Computed values

Task: estimate the DFT-r2SCAN result for orthorhombic CrPd₄Ag in Pmmm.
Answer: electronic density of states at the Fermi level N(EF) 0.95 per eV per atom